DFT results

When YZrAg in No. 63 is calculated with r²SCAN, the d$_{NN}$(Zr–Ag) is 2.95 Å and the d$_{NN}$(Y–Ag) is 3.09 Å.
When ThCmO$_{4}$ in No. 141 is calculated with HSE, the theoretical minimum direct band gap is 1.45 eV and the theoretical band gap including spin-orbit coupling is 1.34 eV.
We ran r²SCAN on ZrTiCuZn in No. 28 and found that its density of electronic states at ε$_{F}$ is 0.62 per eV per atom.
When the scheelite-type CaMoO$_{4}$(001)/Pd(111) interface is calculated with r2SCAN+rVV10, the interfacial separation is 1.83 Å.
We ran r2SCAN+rVV10 on Na$_{2}$PbBr$_{4}$ in No. 65 and found that its B/G is 1.72, its longitudinal wave speed c$_{L}$ is 2.56 km/s, its transverse speed of sound is 1.46 km/s, its mean acoustic wave velocity is 1.63 km/s, its Debye temp. is 155 K and its minimum phonon thermal conductivity is 0.31 W/m-K.
When W$_{3}$MoS$_{8}$ in No. 187 is calculated with r2SCAN+SOC (remark: The undoped crystal's own electrons and holes change the coefficient by 10 μV/K or more up to 10¹⁸ per cm³ at 900 K, and the second set's often at heavier doping and lower temperature too. Those values hang on the gap, and on giving electrons and holes the same relaxation time. r2SCAN usually makes a gap too narrow. HSE06 gives these bands a gap of 1.29 eV), the undoped Seebeck coefficient α at 600 K (scattering rate ∝ DOS) is 354 uV/K and the undoped Seebeck coefficient α at 900 K (scattering rate ∝ DOS) is 333 uV/K.
We ran r2SCAN+rVV10 on the Cu_Ge + Ge_Cu antisite pair in orthorhombic CuGeO$_{3}$ (charge: 0) and found that its antisite pair formation energy (nearby sites) is 2.16 eV.
We ran GGA-PBEsol on the (010) surface of Sr6N2OF3 in C2/m (5.6 Å film) (remark: doubtful: the average over energy may be far from the value at the Fermi level itself, and can even change the other way) and found that its D(E) averaged from about 0.2 eV below to about 0.2 eV above E$_{F}$ is 0.223 states/eV per atom.
When Sr$_{2}$CuRhO$_{6}$ in No. 87 (300 K) is calculated with r²SCAN, the frequency at 50% cumulative lattice thermal conductivity is 71 cm-1 and the frequency at 90% cumulative lattice thermal conductivity is 332 cm-1.
We ran HSEsol on In2SeS in R3m and found that its theoretical minimum direct band gap is 1.47 eV, its D$_{calc}$ is 5.07 g/cc and its energy relative to competing phases is 6 meV atom⁻¹.
We ran r2SCAN+rVV10 on AgBiS2 in R-3m and found that its ΔE(VB1–VB2) is 0.83 eV.
We ran r²SCAN on Sr5Ta4O15 in P-3c1 (at 600 K) and found that its frequency at 50% cumulative lattice thermal conductivity for 100 nm grains is 75 cm-1 and its frequency at 90% cumulative lattice thermal conductivity for 100 nm grains is 299 cm-1.
When PbTcO4 in P21/c is calculated with r²SCAN, the average Bader volume of Pb is 20.9 Å^3, the average Bader volume of Tc is 11.2 Å^3 and the average Bader volume of O is 14.7 Å^3.
When Cd6HgS6Se in R3m is calculated with HSE (remark: without LO-TO splitting), the top zone-centre optical mode is 295 cm-1.
When Ba$_{5}$Ag$_{2}$Bi in No. 140 is calculated with r²SCAN, the worst-axis ρ$_{0λ}$ is 106 ×10⁻¹⁶ Ω m² and the spin polarisation of the current is -7 %.
When YBiSiO$_{5}$ in No. 61 is calculated with r²SCAN, the CBM effective mass is 1.20 m_e.